DFT results

[r2SCAN+U] CoWCl₅ (space group #160): theoretical density = 3.35 g/cm³, energy relative to the most stable decomposition products = 71 meV atom⁻¹
[PBEsol] L12 ScAl3 (space group Pm-3m), -4.5% biaxial strain in the (110) plane: theoretical density = 3.306 g/cm³, nearest-neighbor distance averaged over all atoms = 2.750 Å, smallest first-neighbour distance of aluminum = 2.750 Å, longest Al bond length in the first coordination shell = 2.957 Å, lattice strain Δd/d_0 of the (110) planes = 2.704 %; vs measured: unstrained ScAl3 (Pm-3m): density 3.032 g/cm³ (X-ray density)
[r2SCAN+rVV10] Th₄SnI₄ (space group #72): theoretical density = 7.99 g/cm³, energy relative to the most stable decomposition products = 181 meV atom⁻¹, cohesive energy per atom = 4.67 eV per atom, density of states at the Fermi level = 0.50 per eV per atom
[r2SCAN+rVV10] lead iodide (PbI₂) (space group #62): theoretical density = 6.62 g/cm³, energy relative to the most stable decomposition products = 24 meV atom⁻¹, cohesive energy per atom = 2.71 eV per atom; vs measured: PbI2 (P-3m1): density 6.2 g/cm³ (300 K), cohesive energy 2.02 eV per atom (heats of formation)
[r2SCAN] UMnB₄ (space group #55): theoretical density = 9.43 g/cm³, energy relative to the most stable decomposition products = 11 meV atom⁻¹, cohesive energy per atom = 6.13 eV per atom, density of states at the Fermi level = 0.45 per eV per atom
[r2SCAN] BaCaSi (space group #62): theoretical density = 3.44 g/cm³, energy relative to the most stable decomposition products = -39 meV atom⁻¹, cohesive energy per atom = 3.46 eV per atom
[r2SCAN] NaRuO₃ (space group #62): theoretical density = 5.38 g/cm³, energy relative to the most stable decomposition products = 30 meV atom⁻¹, cohesive energy per atom = 4.56 eV per atom
[PBE] ScZrF₆ (space group #225): theoretical density = 2.89 g/cm³, energy relative to the most stable decomposition products = 61 meV atom⁻¹, cohesive energy per atom = 5.82 eV per atom, density of states at the Fermi level = 0.40 per eV per atom
[r2SCAN] NbAu₅Ga₂ (space group #26), spin polarization neglected: theoretical density = 14.55 g/cm³, cohesive energy per atom = 3.74 eV per atom, density of states at the Fermi level = 0.447 per eV per atom
[r2SCAN] potassium hexafluoroplumbate (K₂PbF₆) (space group #164): theoretical density = 4.63 g/cm³, cohesive energy per atom = 3.71 eV per atom
[r2SCAN+rVV10] RbAlGe₂Te₆ (space group #1): theoretical density = 4.87 g/cm³, energy relative to the most stable decomposition products = -14 meV atom⁻¹, cohesive energy per atom = 3.19 eV per atom
[r2SCAN+rVV10] lithium ditellurite (Li₂Te₂O₅) (space group #15): theoretical density = 4.95 g/cm³, energy relative to the most stable decomposition products = 55 meV atom⁻¹, cohesive energy per atom = 4.02 eV per atom
[r2SCAN] W₃Fe₂SiC₃ (space group #38): theoretical density = 12.47 g/cm³, energy relative to the most stable decomposition products = 154 meV atom⁻¹, cohesive energy per atom = 6.79 eV per atom, density of states at the Fermi level = 0.29 per eV per atom
[r2SCAN] RbAg₃Se₂ (space group #164): theoretical density = 5.00 g/cm³, cohesive energy per atom = 2.90 eV per atom
[r2SCAN] rhenium pentafluoride (ReF₅) (space group #87): theoretical density = 5.57 g/cm³, cohesive energy per atom = 4.28 eV per atom
[r2SCAN] sodium hydroxide (NaOH) (space group #57): theoretical density = 2.34 g/cm³, energy relative to the most stable decomposition products = -135 meV atom⁻¹, cohesive energy per atom = 3.52 eV per atom; vs measured: NaOH (Cmcm): density 2.03 g/cm³, cohesive energy 999.75 kJ/mol (enthalpy of atomisation at 298.15 K)
[r2SCAN+rVV10] Pt₃Te₄ (space group #164): theoretical density = 10.52 g/cm³, energy relative to the most stable decomposition products = 24 meV atom⁻¹, cohesive energy per atom = 4.44 eV per atom, density of states at the Fermi level = 0.30 per eV per atom
[r2SCAN+rVV10] BaPtS₃ (space group #194): theoretical density = 6.11 g/cm³, cohesive energy per atom = 4.70 eV per atom
[r2SCAN+D3] (BrCl)(ICl) (space group Aem2): theoretical density = 3.65 g/cm³
[r2SCAN+rVV10] VI3 (space group P63/mcm): theoretical density = 5.08 g/cm³, energy relative to the most stable decomposition products = 20 meV atom⁻¹, cohesive energy per atom = 3.01 eV per atom; vs measured: VI3 (hexagonal, R-3): density 5140 kg/m³
[r2SCAN] AgBiO₂ (space group #15), spin polarization neglected: theoretical density = 7.58 g/cm³, cohesive energy per atom = 3.51 eV per atom
[r2SCAN] SrHgSn (space group #156): theoretical density = 7.32 g/cm³, cohesive energy per atom = 2.45 eV per atom, density of states at the Fermi level = 0.261 per eV per atom
[r2SCAN] MnGeTe3 (space group Cc): theoretical density = 5.12 g/cm³, energy relative to the most stable decomposition products = 61 meV atom⁻¹, cohesive energy per atom = 2.99 eV per atom
[r2SCAN] Li₃W₃N₅ (space group #160): theoretical density = 10.45 g/cm³, cohesive energy per atom = 5.52 eV per atom, density of states at the Fermi level = 0.08 per eV per atom
[r2SCAN] MnCoSi (space group #189): theoretical density = 6.66 g/cm³, energy relative to the most stable decomposition products = 11 meV atom⁻¹, cohesive energy per atom = 4.66 eV per atom, density of states at the Fermi level = 0.38 per eV per atom
[r2SCAN+rVV10] LiTcSn₄ (space group #140): theoretical density = 7.67 g/cm³, energy relative to the most stable decomposition products = -3 meV atom⁻¹, cohesive energy per atom = 3.83 eV per atom, density of states at the Fermi level = 0.54 per eV per atom
[r2SCAN+D4] S2Br (space group Pban): theoretical density = 2.34 g/cm³
[r2SCAN+U] CrReF₇ (space group #107): theoretical density = 5.28 g/cm³
[r2SCAN] DyMg5CuAg3 (space group P4mm): theoretical density = 5.76 g/cm³, energy relative to the most stable decomposition products = 49 meV atom⁻¹, density of states at the Fermi level = 0.34 per eV per atom
[r2SCAN+U] K₃Na₂Mn₃F₁₂ (space group #25): theoretical density = 3.23 g/cm³, energy relative to the most stable decomposition products = 30 meV atom⁻¹, density of states at the Fermi level = 0.31 per eV per atom
[PBE] YFeCo (space group P4/nmm): theoretical density = 6.40 g/cm³, energy relative to the most stable decomposition products = 70 meV atom⁻¹, cohesive energy per atom = 4.79 eV per atom, density of states at the Fermi level = 0.91 per eV per atom
[r2SCAN+rVV10] CsTlF₂ (space group #11): theoretical density = 6.67 g/cm³, cohesive energy per atom = 3.62 eV per atom